First-principles data

MgGeN2 (100) grown on Ga2Te5 (100)
functional: r2SCAN+rVV10
ideal work of separation: 0.581 J m-2
shortest interfacial contact distance: 2.01 Å
potential step due to the interface dipole: -0.131 eV